Computed values

LiBiW2O8 [I-4] was studied in HSE06, where its volume of the conventional unit cell equals 309.8 Å³ and its number of atoms in the cell equals 24.
K2ZnSn2Se6 [P4/ncc] was studied in r2SCAN, where its cell volume equals 1353 Å³ and its number of atoms in the cell equals 44.
Within r2SCAN, triclinic BiNbO4 is found to have a unit cell volume (24 atoms) of 330.0 Å³.
Mg2VWO6 [P1] was studied in r2SCAN+U, where its unit cell volume (Z = 1) equals 105.1 Å³ and its volume per atom equals 10.51 Å³.
Within r2SCAN+D3(BJ), Cd2BeS2Te [P3m1] is found to have a volume of the unit cell (Z = 1) of 145.1 Å³.
Within PBEsol, CsRbH2BrCl3 [C2] is found to have a unit-cell volume of 460.1 Å³ and a number of formula units Z of 2.
CaLa3Mg5 [Pm] was studied in r2SCAN, where its volume of the unit cell (36 atoms) equals 1071 Å³.
Within PBEsol, Pb3HgSn2S6 [C2/m] is found to have a unit-cell volume (Z = 2) of 590.4 Å³.
CsSbS2 [P21/c] was studied in LAK, where its cell volume (16 atoms) equals 565.3 Å³.
Li2CdSiTe2Se2 [C2] was studied in rMS-RPBEl, where its unit-cell volume equals 449.6 Å³, its number of atoms in the cell equals 16 and its volume per atom equals 28.10 Å³.
Within PBEsol, Sc5S7 [C2/m] is found to have a volume of the unit cell of 445.9 Å³ and a number of formula units Z of 2.
Al7P4As3 [R3] was studied in revTPSS, where its unit-cell volume (hexagonal axes) equals 905.6 Å³ and its number of atoms in the cell equals 42.